We ran r2SCAN+rVV10 on Zr2AlSb3 (P-4m2) and found that its calculated energy gap is 0.00 eV.
When YZnSbTe (P3m1) is calculated with r2SCAN+rVV10, the calculated energy gap is 0.48 eV.